a dielectric-dependent hybrid + spin-orbit coupling run on KNbO3/KTaO3 on BaGeO3(001) (remark: this method failed a lab check: barrier for electrons) finished: conduction-band offset (second layer minus the first layer) = 0.673 eV
a dielectric-dependent hybrid + spin-orbit coupling run on β-(AlxGa1−x)2O3 (x = 0.125)/β-Al0.75In0.5Ga0.75O3 heterojunction on β-Al0.75In0.5Ga0.75O3(001) finished: conduction-band offset (second layer minus the first layer) = -0.020 eV, theoretical energy gap of the first layer = 4.954 eV, theoretical energy gap of the second layer = 4.942 eV
HSE06 + spin-orbit coupling run on gallium antimonide/aluminum antimonide heterojunction on GaAs0.3125Sb0.6875(110) finished: conduction-band offset (second layer minus the first layer) = -0.0476 eV, valence-band offset (first layer minus the second layer) = 0.404 eV, theoretical energy gap of the first layer = 0.562 eV, theoretical energy gap of the second layer = 0.918 eV [observed: the interface of GaSb with AlSb: conduction band offset 0.51 eV (in size, (100) face, AlSb on GaSb(100), photoemission), valence band offset 0.4 eV (in size)]
HSE06 + spin-orbit coupling run on Si0.03125Ge0.96875/Si0.96875Sn0.03125 on Si0.25Ge0.75(001) finished: conduction-band offset (second layer minus the first layer) = -0.664 eV, valence-band offset (first layer minus the second layer) = 0.584 eV, theoretical energy gap of the first layer = 0.739 eV, theoretical energy gap of the second layer = 0.659 eV
HSE06 + spin-orbit coupling run on zinc selenide/MgS1−xSex (x = 0.0625) heterojunction on GaAs(001) finished: conduction-band offset (second layer minus the first layer) = 0.547 eV, valence-band offset (first layer minus the second layer) = 1.483 eV, theoretical energy gap of the first layer = 2.318 eV, theoretical energy gap of the second layer = 4.348 eV
a dielectric-dependent hybrid + spin-orbit coupling run on lanthanum gallate/SrxPb1−xTiO3 (x = 0.5) heterojunction on KTaO3(001) (remark: this method failed a lab check: barrier for electrons) finished: conduction-band offset (second layer minus the first layer) = -1.823 eV
HSE06 + spin-orbit coupling run on InxAl1−xP (x = 0.125)/InxAl1−xP (x = 0.25) heterojunction on GaP(110) finished: conduction-band offset (second layer minus the first layer) = -0.025 eV, valence-band offset (first layer minus the second layer) = -0.143 eV, theoretical energy gap of the first layer = 2.013 eV, theoretical energy gap of the second layer = 1.845 eV
a dielectric-dependent hybrid + spin-orbit coupling run on potassium niobate/calcium titanate heterojunction on LaAl0.75Lu0.25O3(001) (remark: this method failed a lab check: barrier for electrons) finished: conduction-band offset (second layer minus the first layer) = 0.872 eV
HSE06 + spin-orbit coupling run on In0.1875Ga0.8125As0.6875P0.3125/GaAs1−xPx (x = 0.1875) heterojunction on GaAs(001) finished: conduction-band offset (second layer minus the first layer) = 0.114 eV, valence-band offset (first layer minus the second layer) = -0.0411 eV, theoretical energy gap of the first layer = 1.39 eV, theoretical energy gap of the second layer = 1.46 eV
HSE06 + spin-orbit coupling run on In0.25Al0.75N/In0.25Al0.625Ga0.125N on GaN(0001) finished: conduction-band offset (second layer minus the first layer) = -0.127 eV, theoretical energy gap of the first layer = 3.569 eV, theoretical energy gap of the second layer = 3.343 eV
HSE06 + spin-orbit coupling run on In0.375Ga0.625As0.0625Sb0.9375/InxAl1−xAs (x = 0.8125) heterojunction on In0.125Al0.875Sb(001) finished: conduction-band offset (second layer minus the first layer) = -0.423 eV, valence-band offset (first layer minus the second layer) = 0.533 eV, theoretical energy gap of the first layer = 0.246 eV, theoretical energy gap of the second layer = 0.356 eV
HSE06 + spin-orbit coupling run on AlAs0.25Sb0.75/In0.4375Al0.5625As on InP(001) finished: conduction-band offset (second layer minus the first layer) = -0.289 eV, valence-band offset (first layer minus the second layer) = 0.554 eV, theoretical energy gap of the first layer = 1.263 eV, theoretical energy gap of the second layer = 1.528 eV
HSE06 + spin-orbit coupling run on In0.0625Al0.875Ga0.0625N/AlxGa1−xN (x = 0.6875) heterojunction on AlN(0001) finished: conduction-band offset (second layer minus the first layer) = 0.00617 eV, theoretical energy gap of the first layer = 4.84 eV, theoretical energy gap of the second layer = 4.80 eV
HSE06 + spin-orbit coupling run on InxGa1−xAs (x = 0.0625)/Al0.25Ga0.75As0.75Sb0.25 heterojunction on GaAs(001) finished: conduction-band offset (second layer minus the first layer) = 0.322 eV, valence-band offset (first layer minus the second layer) = -0.247 eV, theoretical energy gap of the first layer = 1.19 eV, theoretical energy gap of the second layer = 1.27 eV
HSE06 + spin-orbit coupling run on In0.9375Ga0.0625As0.625Sb0.375/InAs on GaSb(001) (remark: a layer has next to no gap) finished: conduction-band offset (second layer minus the first layer) = -0.147 eV, valence-band offset (first layer minus the second layer) = 0.393 eV, theoretical energy gap of the first layer = 0.016 eV, theoretical energy gap of the second layer = 0.263 eV
a dielectric-dependent hybrid + spin-orbit coupling run on strontium germanate/calcium stannate heterojunction on SrTiO3(001) (remark: this method failed a lab check: barrier for electrons) finished: conduction-band offset (second layer minus the first layer) = 2.21 eV
HSE06 + spin-orbit coupling run on gallium arsenide/Al0.9375Ga0.0625As0.625Sb0.375 heterojunction on GaAs(001) finished: conduction-band offset (second layer minus the first layer) = 0.0763 eV, theoretical energy gap of the first layer = 1.30 eV
HSE06 + spin-orbit coupling run on GaP1−xSbx (x = 0.3125)/In0.5Al0.375Ga0.125P heterojunction on GaAs(001) finished: conduction-band offset (second layer minus the first layer) = -0.081 eV, valence-band offset (first layer minus the second layer) = 0.825 eV, theoretical energy gap of the first layer = 1.456 eV, theoretical energy gap of the second layer = 2.200 eV
HSE06 + spin-orbit coupling run on InxGa1−xAs (x = 0.375)/aluminum arsenide heterojunction on AlAs(001) finished: conduction-band offset (second layer minus the first layer) = 0.460 eV, valence-band offset (first layer minus the second layer) = 0.719 eV, theoretical energy gap of the first layer = 0.813 eV, theoretical energy gap of the second layer = 1.99 eV
HSE06 + spin-orbit coupling run on In0.125Al0.1875Ga0.6875Sb/indium arsenide heterojunction on InAs(110) finished: conduction-band offset (second layer minus the first layer) = -1.07 eV, valence-band offset (first layer minus the second layer) = 0.617 eV, theoretical energy gap of the first layer = 0.749 eV, theoretical energy gap of the second layer = 0.300 eV
HSE06 + spin-orbit coupling run on silicon/Si1−xGex (x = 0.5) heterojunction on Si(001) finished: conduction-band offset (second layer minus the first layer) = 0.180 eV, valence-band offset (first layer minus the second layer) = -0.522 eV, theoretical energy gap of the first layer = 1.12 eV, theoretical energy gap of the second layer = 0.781 eV [observed: the interface of Si with Si0.5Ge0.5: conduction band offset 165 meV (Si0.5Ge0.5's edge is the higher, film, strain-symmetrized pseudomorphic superlattice, approximate, temperature-dependent I-V transport), valence band offset 360 meV (Si0.5Ge0.5's edge is the higher, film, strained, on unstrained Si (y = 0), error 60 meV, in situ x-ray photoemission)]
HSE06 + spin-orbit coupling run on AlxGa1−xAs (x = 0.5)/GaAs1−xPx (x = 0.25) heterojunction on GaAs(001) finished: conduction-band offset (second layer minus the first layer) = -0.227 eV, valence-band offset (first layer minus the second layer) = -0.222 eV, theoretical energy gap of the first layer = 1.96 eV, theoretical energy gap of the second layer = 1.51 eV
HSE06 + spin-orbit coupling run on InAs/In0.125Ga0.875As0.125Sb0.875 on GaAs0.0625Sb0.9375(001) finished: conduction-band offset (second layer minus the first layer) = 0.698 eV, valence-band offset (first layer minus the second layer) = -0.576 eV, theoretical energy gap of the first layer = 0.303 eV, theoretical energy gap of the second layer = 0.425 eV
HSE06 + spin-orbit coupling run on AlxGa1−xN (x = 0.875)/aluminum nitride heterojunction on AlN(10−10) finished: conduction-band offset (second layer minus the first layer) = 0.234 eV, theoretical energy gap of the first layer = 5.297 eV, theoretical energy gap of the second layer = 5.635 eV